Calculations on Ca<sub>3</sub>Bi<sub>2</sub> in R-3c, no. 167 with r2SCAN+rVV10 yield an in-plane (ab) hole effective mass of 7.5 m_e and a hole effective mass along the c axis of 0.25 m_e.
With r2SCAN, we obtain for Fe<sub>2</sub>Rh<sub>3</sub>Si in P-3m1, no. 164 a net magnetic moment μ of 1.37 μB/atom.
With r2SCAN+rVV10, we obtain for RhS<sub>4</sub> in P2<sub>1</sub>/c, no. 14 a bulk modulus B<sub>0</sub> of 39 GPa.
With r2SCAN, we obtain for Nb<sub>2</sub>As<sub>3</sub> in C2/m, no. 12 a shear modulus μ of 59 GPa and a Young's modulus of elasticity of 147 GPa.